Calculated properties

LDA run on lithium strontium antimonide (LiSrSb) in P4/nmm finished: unit cell volume (Z = 2) = 156.1 Å³, volume per atom = 26.02 Å³
r2SCAN run on intermetallic LiZrIrSn in F-43m finished: unit cell volume = 269.4 Å³, number of atoms in the cell = 16